Computed values

DFT-HSE06 predicts that SrF2 (space group P-62m, #189) has a calculated band gap of 9.04 eV.